Calculated properties

r²SCAN run on CsV3O12Se2 (P6_3, No. 173), absolute temperature 600 K finished: median phonon mean free path for heat conduction = 9.0 nm, median v_g (heat carriers) = 1.8 km s⁻¹, median τ of heat-carrying phonons = 4.5 ps
r2SCAN+U run on Ti2CaO4 (Cmcm, No. 63), absolute temperature 300 K finished: median phonon mean free path for heat conduction = 35 nm, median v_g (heat carriers) = 4.2 km s⁻¹, median τ of heat-carrying phonons = 6.8 ps
r²SCAN run on Li3AlMo2O14As2 (P-1, No. 2), absolute temperature 300 K finished: median phonon mean free path for heat conduction = 6.6 nm, median v_g (heat carriers) = 3.0 km s⁻¹, median τ of heat-carrying phonons = 2.3 ps
r2SCAN+U run on CoGeO3 (cobalt metagermanate) (C2/c, No. 15), absolute temperature 600 K finished: median phonon mean free path for heat conduction = 29 nm, median v_g (heat carriers) = 3.3 km s⁻¹, median τ of heat-carrying phonons = 7.1 ps